According to r2SCAN meta-GGA, tetragonal HfZrPd2 [P4/mmm, tetragonal] has a conventional cell volume of 73.44 Å³ and a number of formula units Z of 1.